Computed values

crystal & space group & method & result \\
\hline
URhAl & P-62m & r2SCAN & volume of the unit cell (Z = 3) 170.3 Å³ \\
Fe3Zn & Pm-3m & r2SCAN & volume of the unit cell (4 atoms) 48.36 Å³ \\
Y3MgO & Pm-3m, #221 & r2SCAN & volume of the unit cell (5 atoms) 113.0 Å³; volume per atom 22.59 Å³ \\
GeBrCl & Pmn2_1, #31 & optB88-vdW & volume of the unit cell (Z = 2) 168.9 Å³; volume per atom 28.15 Å³ \\
Ni3FeGd2 & P6_3/mmc, #194 & PBE+U & volume of the unit cell (12 atoms) 193.6 Å³ \\
BiIrS & P2_13, #198 & HSE06 & volume of the unit cell 232.1 Å³; number of atoms in the cell 12 \\
SnGe3As4 & P-6m2 & r2SCAN+rVV10 & volume of the unit cell (16 atoms) 407.5 Å³ \\
ZrHfBa2O6 & P4/mmm, #123 & WC & volume of the unit cell 145.6 Å³; number of formula units Z 1 \\
ZnHgSeTe & P3m1, #156 & PET-OMAD-S (machine-learned potential) & volume of the unit cell 113.2 Å³; number of formula units Z 1 \\
Al4Pd3Sr2Si & P-4m2, #115 & r2SCAN & volume of the unit cell (Z = 1) 199.8 Å³; volume per atom 19.98 Å³ \\
FrCe2Br8 & P-1 & r2SCAN+U & volume of the unit cell (Z = 1) 430.1 Å³ \\
CoIrCeSi2 & I-4m2, #119 & MACE-MPA-0 (machine-learned potential) & volume of the unit cell 162.8 Å³; number of formula units Z 2 \\
Sn3ZnY5 & P6_3/mcm, #193 & r2SCAN & volume of the unit cell 477.7 Å³; number of atoms in the cell 18 \\
SmP3O9 & C2221 & r2SCAN & volume of the unit cell (52 atoms) 683.8 Å³; volume per atom 13.15 Å³ \\
Yb2CN2O2 & P-3m1, #164 & PBEsol & volume of the unit cell 90.08 Å³; number of formula units Z 1; volume per atom 12.87 Å³ \\
GaZrSc2C & P4/mmm, #123 & SCAN+rVV10 & volume of the unit cell 88.87 Å³; number of formula units Z 1; volume per atom 17.77 Å³ \\
BaNb2(CN)6 & P6/mmm & r2SCAN & volume of the unit cell (Z = 1) 240.8 Å³ \\
BiCa4S2I & I4/mmm, #139 & r2SCAN & volume of the unit cell 461.2 Å³; number of formula units Z 2 \\
Ca2Ba2LiN3 & P3m1, #156 & rev-vdW-DF2 & volume of the unit cell 167.9 Å³; number of formula units Z 1 \\
InGaP2 & P3m1 & PBEsol & volume of the unit cell (4 atoms) 90.73 Å³; volume per atom 22.68 Å³ \\
Sr2TlI5 & I4/mcm, #140 & PBE & volume of the unit cell (Z = 4) 1313 Å³ \\
AuLi2K3F9 & C2/m, #12 & r2SCAN & volume of the unit cell (Z = 2) 413.1 Å³ \\
AgVZr & P4/nmm, #129 & r2SCAN & volume of the unit cell (Z = 2) 106.9 Å³; volume per atom 17.82 Å³ \\
Al2AsBi & C222, #21 & revTPSS & volume of the unit cell 650.2 Å³; number of atoms in the cell 24; volume per atom 27.09 Å³ \\